Computed values

crystal & space group & theory & result \\
\hline
NdCd4O(BO3)3 & Cm & r2SCAN & unit-cell volume (Z = 2) 440.6 Å³ \\
Pt2Pd2Zn & Immm, orthorhombic & PBEsol & conventional cell volume 144.7 Å³; number of atoms in the cell 10; volume per atom 14.47 Å³ \\
TaMoSe4 & P-1, triclinic & r2SCAN+rVV10 & conventional cell volume (Z = 4) 534.0 Å³ \\
LaPtAl3 & I4mm, tetragonal & r2SCAN & volume of the unit cell 204.1 Å³; number of formula units Z 2; volume per atom 20.41 Å³ \\
InAl2N2As & P3m1, trigonal & TPSS & conventional cell volume (Z = 1) 96.41 Å³ \\
La3In2 & I4/mmm, tetragonal & HSEsol & unit cell volume 310.7 Å³; number of atoms in the cell 10; volume per atom 31.07 Å³ \\
V3Fe3H & P4/mmm, tetragonal & r2SCAN & volume of the unit cell 77.63 Å³; number of atoms in the cell 7 \\
rhombohedral BiFeO3 & R3c, rhombohedral & r2SCAN & cell volume (hexagonal axes, 30 atoms) 373.8 Å³ \\